Computed values

tin sulfide (SnS2) (space group #60)
functional: MACE-MPA-0 (machine-learned potential)
volume of the conventional unit cell: 274.6 Å³
number of formula units Z: 4

zirconium niobium germanide (Zr2Nb2Ge3) (space group #12)
functional: HISS
cell volume V: 254.1 Å³
number of atoms in the cell: 14
volume per atom: 18.15 Å³

HfSiSe (space group #129)
functional: PET-OMAD-S (machine-learned potential)
conventional cell volume: 105.6 Å³
number of formula units Z: 2

palladium sulfide (Pd2S3) (space group #166)
functional: optB88-vdW
volume of the conventional unit cell (hexagonal axes): 257.4 Å³
number of formula units Z: 3

lanthanum gold arsenide (La3Au2As4) (space group #12)
functional: r2SCAN+rVV10
volume of the unit cell (18 atoms): 443.3 Å³

Ir2C (space group Pnnm)
functional: HSE
unit-cell volume: 71.09 Å³
number of formula units Z: 2
volume per atom: 11.85 Å³

cesium silver fluoride (CsAgF5) (space group #12)
functional: HSE
cell volume: 266.5 Å³
number of atoms in the cell: 14

HgBa2Ca2Fe3O8 (space group #123)
functional: PET-OMat-S (machine-learned potential)
unit cell volume (Z = 1): 259.3 Å³

NbW2Ta (space group Immm)
functional: SCAN+rVV10
unit cell volume: 131.4 Å³
number of formula units Z: 2

Ca-Au-Al compound Ca2Au7Al3 (space group #10)
functional: r²SCAN
cell volume V: 235.0 Å³
number of atoms in the cell: 12

MgCu2SiS4 (space group #31)
functional: SevenNet-l3i5 (machine-learned potential)
unit cell volume (16 atoms): 303.6 Å³
volume per atom: 18.97 Å³

TlGaSeTe (space group #160)
functional: MACE-MPA-0+D3(BJ) (machine-learned potential)
unit cell volume (hexagonal axes): 359.0 Å³
number of formula units Z: 3

Pu2Tc2Ge2C (space group #12)
functional: r²SCAN
cell volume V (14 atoms): 254.0 Å³

LaCuCdAs2 (space group P3m1)
functional: HSE
unit cell volume: 116.5 Å³
number of formula units Z: 1

ordered ScTe0.5S0.5 (space group #166)
functional: PET-OMat-S (machine-learned potential)
volume of the unit cell (hexagonal axes, 12 atoms): 257.4 Å³

Mg2AuAlTe4 (space group I-42m)
functional: HSE
unit cell volume (Z = 2): 509.1 Å³
volume per atom: 31.82 Å³